{"formula": "Ni7Al", "sg": "Fm-3m", "xc": "DFT-PBEsol", "cell volume (32 atoms) [Å³]": 341.3, "volume per atom [Å³]": 10.66}
{"formula": "Ho2Sn2O7", "sg": "Fd-3m", "xc": "DFT-r2SCAN", "volume of the unit cell [Å³]": 1111, "number of formula units Z": 8}
{"formula": "Ba7Al4Ge9", "sg": "Fmm2", "xc": "r²SCAN+rVV10", "unit cell volume (Z = 4) [Å³]": 2295, "volume per atom [Å³]": 28.69}
{"formula": "ZnSbS", "sg": "Pmn2_1", "xc": "DFT-PBEsol", "unit cell volume [Å³]": 137.9, "number of atoms in the cell": 6}
{"formula": "CaCo7Al16O32", "sg": "P-43m", "xc": "r²SCAN+U", "unit cell volume [Å³]": 541.5, "number of atoms in the cell": 56}
{"formula": "K3Rh3NpS8", "sg": "R-3m", "xc": "DFT-r2SCAN", "unit cell volume (hexagonal axes) [Å³]": 984.2, "number of formula units Z": 3}
{"formula": "Ti3NbSiC2", "sg": "Cmcm", "xc": "DFT-HSE06", "unit cell volume (28 atoms) [Å³]": 355.7, "volume per atom [Å³]": 12.70}
{"formula": "La3Pt7Cu2", "sg": "R-3m", "xc": "DFT-r2SCAN", "volume of the conventional unit cell (hexagonal axes, Z = 3) [Å³]": 672.5}